Computed values

hexagonal Ni3N, O(i) center
functional: DFT-r2SCAN
O binding energy (one added atom): -0.16 eV
effective volume of one added oxygen atom: 9.8 Å^3
M_tot(host cell + one O atom) − M_tot(host cell): 3.32 Bohr magnetons